According to r²SCAN+U, Zn2Fe3CrO8 [R-3m] has a cell volume (hexagonal axes, 42 atoms) of 447.3 Å³.
At the GGA-PBEsol level, rhombohedral AgTaO3 [R3c] shows a cell volume (hexagonal axes) of 358.9 Å³, a number of formula units Z of 6 and a volume per atom of 11.96 Å³.
At the HSE level, K2CuTaS4 [Fddd] shows a cell volume of 1749 Å³ and a number of formula units Z of 8.
According to PET-OMat-S (machine-learned potential), Ca2RhAuN [P4/mmm] has a cell volume of 96.91 Å³ and a number of atoms in the cell of 5.
According to r²SCAN, FePdGe2 [P21/m] has a cell volume (Z = 2) of 119.0 Å³.
According to MACE-MPA-0 (machine-learned potential), TiNbSb [I4mm] has a cell volume of 112.1 Å³, a number of atoms in the cell of 6 and a volume per atom of 18.69 Å³.
At the SCAN level, CsB3O5 [P212121] shows a cell volume (36 atoms) of 484.2 Å³.
At the PET-OMat-S (machine-learned potential) level, hcp Y shows a cell volume (2 atoms) of 65.71 Å³ and a volume per atom of 32.85 Å³.
According to PET-MAD-S 1.6 (machine-learned potential), TiPd2Ag4 [C2/m] has a cell volume of 229.1 Å³ and a number of formula units Z of 2.
According to GGA-PBEsol, NbCd3 [Pm-3m] has a cell volume of 75.76 Å³, a number of formula units Z of 1 and a volume per atom of 18.94 Å³.
According to GGA-PBEsol, In7N2P5 [R3m] has a cell volume (hexagonal axes) of 939.5 Å³ and a number of atoms in the cell of 42.
According to PBE+D3(BJ), CuSbPBr [P3m1] has a cell volume of 86.15 Å³ and a number of formula units Z of 1.
According to rMS-RPBEl, Zr2IrRu3 [R-3m] has a cell volume (hexagonal axes) of 295.5 Å³, a number of atoms in the cell of 18 and a volume per atom of 16.42 Å³.
At the r²SCAN level, Ba2Sr3Pd [Immm] shows a cell volume of 613.5 Å³, a number of atoms in the cell of 12 and a volume per atom of 51.12 Å³.
According to rev-vdW-DF2, Mo2STe3 [P3m1] has a cell volume of 139.3 Å³ and a number of formula units Z of 1.
At the PET-MAD-S 1.6 (machine-learned potential) level, Pd3Cu [P63/mmc] shows a cell volume (8 atoms) of 113.5 Å³.
At the r²SCAN level, InAlP2 [P3m1] shows a cell volume of 91.90 Å³ and a number of formula units Z of 1.
According to EAM (force field), Fe2Ni [Fd-3m] has a cell volume of 265.2 Å³ and a number of formula units Z of 8.
According to r²SCAN, BaPd2Pt6HgSi8 [P1] has a cell volume of 325.4 Å³, a number of atoms in the cell of 18 and a volume per atom of 18.08 Å³.
At the GGA-PBEsol level, BaFeRuO6 [P312] (remark: doubtful) shows a cell volume of 124.0 Å³, a number of atoms in the cell of 9 and a volume per atom of 13.78 Å³.
At the r²SCAN+rVV10 level, Ge2Te3 [R-3m] shows a cell volume (hexagonal axes, Z = 3) of 413.6 Å³.
At the PET-OMAD-S (machine-learned potential) level, RuPtPdNi [Pmmm] shows a cell volume of 53.46 Å³ and a number of formula units Z of 1.
At the MACE-MPA-0 (machine-learned potential) level, pretulite (ScPO4) shows a cell volume of 262.2 Å³ and a number of atoms in the cell of 24.
According to WC, InS [I4/mcm] has a cell volume of 386.4 Å³, a number of formula units Z of 8 and a volume per atom of 24.15 Å³.